crystal  space group  method  result
Sc3ZrSn2C2  P3m1  r2SCAN  unit cell volume 145.4 Å³; number of formula units Z 1; volume per atom 18.17 Å³
AcSn2Br7  P21  r2SCAN+rVV10  unit cell volume 633.4 Å³; number of formula units Z 2
SrCa3O4  Pm-3m  r2SCAN  unit cell volume 117.6 Å³; number of formula units Z 1
ScAgZn2  Fm-3m  SevenNet-l3i5 (machine-learned potential)  cell volume (16 atoms) 272.6 Å³